Computed values

Q: What does DFT-PBE give for USbSe (P4/nmm)?
A: The unit-cell volume is 151.3 Å³, the number of formula units Z is 2 and the volume per atom is 25.21 Å³.

Task: estimate the DFT (r2SCAN) result for tetragonal PdNiGe (No. 129).
Answer: unit-cell volume (Z = 2) 80.97 Å³